Calculated properties

When ZnAl₂Se₄ (I4̄2m) is calculated with MS2 (remark: doubtful: it includes the strain energy of another functional's geometry), the energy relative to the P4̄2m phase is -0.76 meV/atom.